{"compound": "In1 Na1 Te2", "space_group": "I4/mcm", "method": "r2SCAN+rVV10", "average vibrational frequency of the sodium atoms [1/cm]": 86, "average vibrational frequency of the indium atoms [1/cm]": 115, "average vibrational frequency of the tellurium atoms [1/cm]": 91}
{"compound": "a-Hf18.18La18.18O63.64", "system": "Cl substitutional on O (ClO)", "method": "HSE06", "remark": "this method failed its lab check; a learned potential made the glass; the carrier often lies away from the defect", "σ of ε(+1/0) − E_VBM over sites [eV]": 0.21, "σ of ε(0/-1) − E_VBM over sites [eV]": 0.27, "σ of ε(+1/-1) − E_VBM over sites [eV]": 0.14}
{"compound": "In1 Li1 O1", "space_group": "Pmmm", "system": "at 2.5 GPa", "method": "SCAN", "calculated bandgap [eV]": 0.00}
{"compound": "La10 Sb3 Sn3", "space_group": "P-62m", "method": "r2SCAN", "Fermi-level density of states [per eV per atom]": 0.63}
{"compound": "Hf4 P1 Rh12", "space_group": "Im-3m", "method": "r2SCAN", "optical reflectivity R at 450 nm [%]": 55, "optical reflectivity R at 550 nm [%]": 52, "optical reflectivity R at 633 nm [%]": 49, "optical reflectivity R at 650 nm [%]": 48}
{"compound": "Mn4 O24 Sb4 Sn1 Sr7", "space_group": "P1", "method": "HSE06", "mean atomic volume [Å3/atom]": 12.5}
{"compound": "Co1 F6 Sr2", "space_group": "P21/c", "system": "(100) face, outermost layer F, subsurface Sr, F and F, from the bulk band edges", "method": "HSE06", "surface EA [eV]": 0.86}
{"compound": "Cd1 Na2 O8 S2", "space_group": "C2/c", "system": "n-type conduction", "method": "HSE06 + spin-orbit coupling", "Seebeck coefficient at 300 K and a carrier concentration of 1e+18 cm⁻³ [μV K⁻¹]": -419, "Seebeck coefficient at 300 K and a carrier concentration of 1e+19 cm⁻³ [μV K⁻¹]": -227, "Seebeck coefficient at 300 K and a carrier concentration of 1e+20 cm⁻³ [μV K⁻¹]": -76}